Computed values

DFT-r2SCAN gives Co2TaGa in P63/mmc a unit-cell volume of 107.9 Å³ and a number of atoms in the cell of 8.

PET-MAD-S 1.6 (machine-learned potential) predicts that δ′-NbN has a cell volume (Z = 2) of 42.87 Å³.

DFT-r2SCAN predicts that the Lu-Th-Pd compound LuThPd in Pnma has a unit cell volume (Z = 4) of 306.7 Å³.

DFT-r2SCAN gives the lanthanum magnesium silicide La₂MgSi₂ in P4/mbm a volume of the unit cell of 254.9 Å³, a number of atoms in the cell of 10 and a volume per atom of 25.49 Å³.

WC gives the sodium selenide Na₂Se in P6₃/mmc a cell volume of 136.5 Å³, a number of atoms in the cell of 6 and a volume per atom of 22.75 Å³.

PET-OMAD-S (machine-learned potential) predicts that the bismuth telluride BiTe in Fm3̄m has a conventional cell volume of 260.6 Å³ and a number of formula units Z of 4.

DFT-r2SCAN predicts that the cerium plutonium hafnium nitride Ce₂PuHf₃N₆ in C2/m has a unit cell volume of 323.3 Å³ and a number of formula units Z of 2.

DFT (LDA) predicts that CuAu-I ordered InGaAs₂ has a unit cell volume (4 atoms) of 98.78 Å³.

DFT (LDA) gives the Ir-Al compound IrAl₇ in Pmmm a cell volume V (8 atoms) of 119.8 Å³.

PET-OMat-S (machine-learned potential) predicts that the Lu-Pd-Au compound LuPd₃Au in Cm has a volume of the conventional unit cell of 173.4 Å³ and a number of formula units Z of 2.

PET-OMAD-S (machine-learned potential) predicts that CaAs₂O₆ in P3̄1m has a unit cell volume of 105.7 Å³ and a number of atoms in the cell of 9.

BEEF-vdW predicts that the cesium tantalum technetium oxide Cs₂Ta₃TcO₁₂ in R3m has a conventional cell volume (hexagonal axes, Z = 3) of 893.7 Å³ and a volume per atom of 16.55 Å³.

DFT-r2SCAN gives fcc ScH₂ a volume of the unit cell of 108.6 Å³ and a number of atoms in the cell of 12.

DFT-r2SCAN gives the Ba-Cu-In compound BaCu₂In in P6₃/mmc a cell volume V (8 atoms) of 201.6 Å³ and a volume per atom of 25.20 Å³.

DFT-PBEsol gives TaGe in P63/mmc a cell volume V of 85.81 Å³, a number of atoms in the cell of 4 and a volume per atom of 21.45 Å³.

DFT-PBE predicts that the lanthanum neodymium gold telluride La₂NdAu₃Te₃ in P6̄2m has a conventional cell volume of 259.7 Å³ and a number of atoms in the cell of 9.

DFT-r2SCAN predicts that La3SbO3 in Fmmm has a conventional cell volume of 1362 Å³ and a number of atoms in the cell of 56.

DFT-r2SCAN predicts that Ba4PtTi3O12 in R-3m has a volume of the conventional unit cell (hexagonal axes, Z = 3) of 814.2 Å³ and a volume per atom of 13.57 Å³.

DFT-HSE06 predicts that Ag₂SiS₃ in P2₁/c has a volume of the unit cell (24 atoms) of 528.0 Å³ and a volume per atom of 22.00 Å³.

r²SCAN+rVV10 predicts that Al4Sb3P in P-43m has a cell volume V of 214.6 Å³, a number of formula units Z of 1 and a volume per atom of 26.82 Å³.

PBE+U gives the chromium niobium vanadium oxide Cr₃Nb₅VO₂₁ in Cm a unit cell volume of 815.4 Å³ and a number of atoms in the cell of 60.

DFT (LDA) gives the Al-La compound AlLa in Pm3̄m a unit-cell volume (Z = 1) of 52.57 Å³ and a volume per atom of 26.28 Å³.

r²SCAN+rVV10 predicts that the Y-Pt-Ag compound YPtAg in Cmcm has a unit-cell volume (Z = 4) of 241.2 Å³.

r²SCAN+U predicts that alpha-MnB₂O₄ has a cell volume (Z = 8) of 466.5 Å³.

rev-vdW-DF2 gives Sc2CI2 in P-3m1 a unit cell volume (5 atoms) of 114.5 Å³.

revTPSS predicts that hcp Er has a unit cell volume (2 atoms) of 59.22 Å³.

DFT-r2SCAN predicts that BiCrPoO₆ in P3̄1c has a unit cell volume (18 atoms) of 242.1 Å³.

r²SCAN+D4 predicts that the Ca-Cu-Ga compound Ca₃Cu₄Ga₄ in I4̄3m has a unit cell volume (22 atoms) of 412.1 Å³.

r²SCAN+rVV10 gives Ca3CTe in Pm-3m a unit-cell volume (Z = 1) of 124.2 Å³.

DFT-PBEsol gives PbSn4Te5 in I4/m a unit cell volume of 631.2 Å³ and a number of atoms in the cell of 20.

rev-vdW-DF2 predicts that InGa₂S₂Se in Cm has a cell volume of 597.6 Å³, a number of atoms in the cell of 24 and a volume per atom of 24.90 Å³.

DFT-HSE06 gives WRuCu2 in P4/mmm a cell volume (Z = 1) of 53.01 Å³.